{"compound": "LiSrWF8", "space_group": "#82", "method": "r2SCAN+U", "energy of formation [eV per atom]": -3.27}